compound & space group & case & functional & remark & result \\
\hline
CaSn5 & Cmmm & - & DFT (r2SCAN) & - & ρλ along the worst axis 17.5 ×10⁻¹⁶ Ω m² \\
amorphous Si$_{33.33}$O$_{66.67}$ & - & Cl on the O site (ClO) & hybrid DFT (HSE06) & this method missed its lab check; a learned potential made the glass; HSE06 spreads holes too much in silica; only 3 of 6 sites gave a value & σ[ε$_{vert}$(0→+1) − E$_{VBM}$] over sites 0.20 eV; σ[ε$_{vert}$(0→-1) − E$_{VBM}$] over sites 0.05 eV \\
Ca4AuZn & P4/mmm & - & PET-OMat-S (machine-learned potential) & - & elastic stiffness c44 16.67 GPa; polycrystalline Poisson's ratio ν (Hill average) 0.263; longitudinal sound speed in the polycrystalline material 3.475 km s⁻¹; isotropic aggregate V$_{S}$ 1.970 km s⁻¹; Debye characteristic temperature from elastic data 209.8 K \\
MgAg$_{2}$Zn$_{10}$ & Fmmm & - & DFT (r2SCAN) & metallic, and in good metals electrons carry most of the heat & bulk/shear modulus ratio 3.54; P-wave velocity V$_{P}$ 4.04 km s⁻¹; transverse speed of sound 1.83 km s⁻¹; mean sound velocity v$_{m}$ 2.06 km s⁻¹; characteristic Debye temperature Θ 245 K; glass limit of κ$_{lat}$ 0.68 W m⁻¹ K⁻¹ \\